First-principles data

With DFT (r2SCAN), we obtain for strontium bismuth copper sulfide (SrBiCuS3) (Cmcm, no. 63) (remark: has imaginary modes) a frequency of the most unstable phonon mode of -30 1/cm, a frequency of the highest phonon mode of 278 1/cm and a highest LO phonon frequency at Γ of 278 1/cm.
With DFT (r2SCAN), we obtain for silver hexafluoroantimonate(V) (AgSbF6) (Fm-3m, no. 225) (remark: has imaginary modes) a frequency of the most unstable phonon mode of -33 1/cm, a frequency of the highest phonon mode of 667 1/cm and a highest LO phonon frequency at Γ of 666 1/cm.